First-principles data

formula & space group & method & average net Bader charge per Co atom [e] & average net Bader charge per Nb atom [e] & average net Bader charge per Te atom [e] \\
\hline
NbCo2Te3 & P2_1/m, No. 11 & r²SCAN+rVV10 & -0.01 & 1.24 & -0.41 \\